DFT results

Compound; Functional; Remark; Allen-Feldman thermal conductivity at 300 K [W/(m K)]; Thermal diffusivity at 300 K [mm²/s]
amorphous Si70C13N5H12 (at.%, 2.350 g/cc); r2SCAN+rVV10; "a learned potential made the glass; this method failed its lab check; its conductivities tend to be low"; 0.692; 0.383
amorphous Al0.7Si0.3O0.967N0.455; r2SCAN+rVV10; "a learned potential made the glass; this method failed its lab check; its conductivities tend to be low"; 1.42; 0.609
amorphous Ge32Sb26Te28Se14; r2SCAN+rVV10; "a learned potential made the glass; this method failed its lab check; its conductivities tend to be low"; 0.159; 0.121
amorphous As20Te53S27; r2SCAN+rVV10; "a learned potential made the glass; this method failed its lab check; its conductivities tend to be low"; 0.139; 0.111